## InGaAl2P4 in Pm
DFT (r2SCAN) results
conventional cell volume: 345.8 Å³
number of formula units Z: 2

## BaMgZn in P4/nmm
r2SCAN+rVV10 results
conventional cell volume: 184.8 Å³
number of formula units Z: 2

## chromium sesquiselenide (Cr2Se3) in P-31c
DFT (PBEsol) results
conventional cell volume (Z = 4): 386.2 Å³
volume per atom: 19.31 Å³

## Mn4Ni5 in I4/mmm
PET-OMat-S (machine-learned potential) results
remark: not the ground state
conventional cell volume: 202.3 Å³
number of atoms in the cell: 18

## HfSi7C8 in P3m1
GFN1-xTB (tight binding) results
conventional cell volume (Z = 1): 190.3 Å³

## Ca3Tl4Al2 in C2/m
DFT (r2SCAN) results
conventional cell volume: 474.6 Å³
number of formula units Z: 2

## Tl2I3Br in C2/m
r2SCAN+rVV10 results
conventional cell volume (12 atoms): 447.0 Å³

## SnSeTe in P63mc
vdW-DF-C09 results
conventional cell volume (Z = 2): 169.8 Å³
volume per atom: 28.30 Å³